Calculations on AuPd6Sb [P-6m2] with DFT (r2SCAN) yield a σ_abs/V for a small spherical nanoparticle in water at λ = 400–700 nm of 17 μm²/μm³ and a σ_abs/V for a small spherical nanoparticle in water at λ = 700–1350 nm of 4.4 μm²/μm³.

With DFT (r2SCAN), we obtain for Cu3PbTeO7 [Pnma] an E above hull of 16 meV atom⁻¹, an E_coh of 4.02 eV/atom, a density of 7.19 g/cm^3 and a SOC-corrected formation energy of -0.934 eV/atom.

Calculations on Mg3Ga2 [R-3c] with DFT (r2SCAN) yield a bare Drude plasma energy of 6.83 eV, a minimum unscreened ħω_p over polarizations of 5.35 eV, an energy of the lowest plasmon mode of 12.51 eV, a fraction of incident sunlight absorbed by an opaque specimen of 26 %, a daylight transmittance of a 10 nm film of 8 % and a spectral width of the hyperbolic regime of 0.34 eV.

Calculations on a fluorine substitutional on sulfur in Sb4Se3S3 [Pmc21] (Wyckoff position 2b at (0.5, 0.45, 0.27), most favourable chemical potential limit for the defect) with r2SCAN+rVV10 with HSE06 band edges yield a defect formation energy E^f for a mid-gap Fermi level of 0.28 eV.

With r2SCAN+rVV10, we obtain for orthorhombic Sr3SiO(010) with a cubic BeS(100) overlayer, lattice match 4 an interface separation energy of 1.52 J/m², a minimum interfacial distance of 1.47 Å and an interfacial dipole shift of 0.326 eV.

Calculations on amorphous Si36N34H30 at 2.530 g/cm³ with r2SCAN+rVV10 (remark: a learned potential made the glass) yield an ion-clamped dielectric constant of 4.44 and a static dielectric constant (electronic + ionic) of 7.85.

Calculations on Ba5AlMo2O11 [Pnma] with r2SCAN+U yield an electron effective mass along c of 16 mₑ.

With DFT (r2SCAN), we obtain for RhNiSi [Pnma] an EFG tensor eigenvalue V_zz for Ni of 1.04 ×10²¹ V/m², a (V_xx − V_yy)/V_zz at the Ni site of 0.34, a magnitude of C_Q(Ni) of 4.07 MHz, a highest nuclear quadrupole resonance frequency of nickel of 2.07 MHz, an EFG tensor eigenvalue V_zz for Rh of -3.72 ×10²¹ V/m² and a (V_xx − V_yy)/V_zz at the Rh site of 0.41.

With DFT (r2SCAN), we obtain for RuSi [Pnma] an average Bader volume of Ru of 16.1 Å³ and an average Bader volume of Si of 10.8 Å³.

With r2SCAN+rVV10 and r2SCAN, we obtain for Cd4MgTe5 [R3m] an electron Fröhlich parameter α_e of 0.353, a stabilisation energy of the electron polaron of 7.9 meV, an electron polaron mass of 0.12 mₑ, a Fröhlich polaron coupling constant for holes of 0.840, a binding energy of the hole polaron of 19 meV and an average energy of the polar longitudinal-optic modes of 22 meV.

With r2SCAN+rVV10, we obtain for Bi5InNb3 [P6/mmm] an average Bader volume of Nb of 17.2 Å³, an average Bader volume of In of 34.8 Å³ and an average Bader volume of Bi of 34.3 Å³.

Calculations on Pd6RhNi [P4/mmm] with DFT (r2SCAN) yield an E above hull of 56 meV atom⁻¹, an E_coh of 4.29 eV/atom and a density of 11.53 g/cm^3.

Calculations on CuLiAuPSe4 [I-4] (+0.5% axial strain in the [001] direction) with DFT (r2SCAN) yield a volume of 22 A^3/atom.

With r2SCAN + SOC, we obtain for free carriers (electrons) in NiBaC2 [Amm2] (remark: The undoped crystal's own electrons and holes change the coefficient by 10 μV/K or more up to 10¹⁸ per cm³ at 300 K, up to 10¹⁹ at 600 K and up to 10²⁰ at 900 K, and the second set's often at heavier doping and lower temperature too. Those values hang on the gap, and on giving electrons and holes the same relaxation time. r2SCAN usually makes a gap too narrow. HSE06 gives these bands a gap of 0.77 eV) a highest power factor normalised by the relaxation time at 300 K of 22 ×10¹⁰ W/(m K² s), a highest power factor normalised by the relaxation time at 600 K of 52 ×10¹⁰ W/(m K² s) and a highest power factor normalised by the relaxation time at 900 K of 81 ×10¹⁰ W/(m K² s).

With r2SCAN+U+rVV10, we obtain for TiCrIn2F8 [P-1] an E above hull of 0.0 meV atom⁻¹ and a density of 4.66 g/cm^3.

Calculations on La4CaTe5 [I4/mmm] with PBEsol + SOC yield a total e–ph coupling constant of 0.37, a percentage of the electron-phonon coupling constant λ from the three lowest branches of 19 %, a superconducting transition temperature of 0.00 K, a superconducting Tc from anisotropic theory of 0.00 K, a γ (with electron-phonon mass enhancement) of 20 mJ/(K² mol of formula units) and a D(E_F) including both spins of 0.61 per eV per atom.

Calculations on C4H9NO3 [P212121] with r2SCAN+rVV10 yield a number of electrons in occupied 2p states per N atom of 3.9 and a centroid of the occupied N 2p PDOS (E_VBM = 0) of -6.83 eV.

With r2SCAN+rVV10 shifted to the HSE06 gap, we obtain for SnFr2At2Cl2 [I4/mmm] a long-wavelength refractive index of 2.14, a high-frequency dielectric constant of 4.57, a 589 nm refractive index of 2.57, a long-wavelength birefringence of 0.155, a refractive-index anisotropy at 589 nm of 0.174 and a direct absorption onset at α = 1 μm⁻¹ of 2.06 eV.

With hybrid DFT (HSE06), we obtain for the (100) surface of K2OHBr [P21/m] (H termination above Br, from the bulk band edges) a surface ionisation energy of 6.3 eV.

With r2SCAN+U, we obtain for Zn3Ni2Mn4O12 [C2/c] an average Bader volume of Zn of 10.7 Å³, an average Bader volume of Ni of 8.6 Å³, an average Bader volume of Mn of 7.2 Å³ and an average Bader volume of O of 11.6 Å³.

Calculations on Mn2MgSc6 [Immm] with DFT (r2SCAN) yield an average Bader volume of Sc of 17.5 Å³, an average Bader volume of Mg of 28.9 Å³ and an average Bader volume of Mn of 33.8 Å³.

With DFT (r2SCAN), we obtain for NbO(AsO4) [P4/n] a C16 of 3.0 GPa.

With isotropic Eliashberg theory in r2SCAN, we obtain for Pd3Ti2 [Cmcm] a superconducting T_c within the isotropic approximation to Eliashberg theory of 0.2 K.

Calculations on Ag2Mg4Ba [P42/mnm] with DFT (r2SCAN) yield an imaginary part of the interband dielectric function at 0.5 eV of 67, an imaginary part of the interband dielectric function at 0.75 eV of 51, an imaginary part of the interband dielectric function at 1 eV of 42, an imaginary part of the interband dielectric function at 1.25 eV of 29, an imaginary part of the interband dielectric function at 1.5 eV of 23 and an imaginary part of the interband dielectric function at 2 eV of 18.